CaPbCdO₂ICl in Cm, no. 8
functional: MACE-MPA-0 (machine-learned potential)
volume of the conventional unit cell (14 atoms): 339.7 Å³
volume per atom: 24.27 Å³

Sn₅GeSb₄ in I4/mmm, no. 139
functional: r2SCAN+rVV10
volume of the conventional unit cell: 549.8 Å³
number of formula units Z: 2

RbLi2SbCl6 in R-3
functional: PBEsol
volume of the conventional unit cell (hexagonal axes): 857.8 Å³
number of formula units Z: 3

SrMnCoAs2 in I-4m2
functional: r²SCAN
volume of the conventional unit cell: 204.1 Å³
number of formula units Z: 2